Calculated properties

CuCdBeAlTe4 (I-4) | fully quasi-harmonic phonons in HSE06 (with r²SCAN's k-mesh correction) | mean linear thermal expansion at 300 K in the full quasi-harmonic approximation by HSE06 9.6 10⁻⁶/K